DFT results

orthorhombic Zr7Co2Se2 [Imm2, orthorhombic] was studied in DFT-r2SCAN, where its energy above the convex hull equals 9 meV/atom, its atomisation energy per atom equals 5.63 eV per atom, its total density of states (TDOS) at EF equals 0.90 per eV per atom, its unenhanced Sommerfeld coefficient γ equals 23.4 mJ/(mol K²) and its ρ equals 7.05 g/cm³.
tetragonal MgRu2Al2 [P4/mbm, tetragonal] was studied in DFT-r2SCAN, where its energy above the convex hull equals 82 meV/atom, its atomisation energy per atom equals 4.79 eV per atom, its total density of states (TDOS) at EF equals 0.30 per eV per atom, its unenhanced Sommerfeld coefficient γ equals 3.60 mJ/(mol K²) and its ρ equals 6.39 g/cm³.
Within DFT-r2SCAN, tetragonal CsRuRhP2 [I-4m2, tetragonal] is found to have an energy above the convex hull of 0.0 meV/atom, an atomisation energy per atom of 4.69 eV per atom, a total density of states (TDOS) at EF of 0.28 per eV per atom, an unenhanced Sommerfeld coefficient γ of 3.25 mJ/(mol K²) and a ρ of 5.85 g/cm³.
Within DFT-r2SCAN, rhombohedral Sc4Pd2InGa [R-3m, rhombohedral] is found to have an energy above the convex hull of 57 meV/atom, an atomisation energy per atom of 4.42 eV per atom, a total density of states (TDOS) at EF of 0.63 per eV per atom, an unenhanced Sommerfeld coefficient γ of 11.92 mJ/(mol K²) and a ρ of 6.22 g/cm³.
Within DFT-r2SCAN, rhombohedral ScRh4Zn3 [R-3m, rhombohedral] is found to have an energy above the convex hull of 3 meV/atom, an atomisation energy per atom of 4.42 eV per atom, a total density of states (TDOS) at EF of 0.43 per eV per atom, an unenhanced Sommerfeld coefficient γ of 8.16 mJ/(mol K²) and a ρ of 9.68 g/cm³.
Within DFT-r2SCAN, monoclinic TaNb4Se2S2 [C2/m, monoclinic] is found to have an energy above the convex hull of 40 meV/atom, an atomisation energy per atom of 5.85 eV per atom, a total density of states (TDOS) at EF of 0.45 per eV per atom, an unenhanced Sommerfeld coefficient γ of 9.54 mJ/(mol K²), a ρ of 7.93 g/cm³ and a ΔEf with SOC of -0.886 eV per atom.
cubic Pd6PtAg [Fm-3m, cubic] was studied in DFT-r2SCAN, where its energy above the convex hull equals 0.0 meV/atom, its atomisation energy per atom equals 4.18 eV per atom, its total density of states (TDOS) at EF equals 1.37 per eV per atom, its unenhanced Sommerfeld coefficient γ equals 25.92 mJ/(mol K²), its ρ equals 12.83 g/cm³ and its ΔEf with SOC equals -0.039 eV per atom.
Within DFT-r2SCAN, CoPd6Pt [C2/m] is found to have an energy above the convex hull of 28 meV/atom, an atomisation energy per atom of 4.39 eV per atom, a total density of states (TDOS) at EF of 1.11 per eV per atom, an unenhanced Sommerfeld coefficient γ of 20.88 mJ/(mol K²), a ρ of 12.66 g/cm³ and a ΔEf with SOC of -0.018 eV per atom.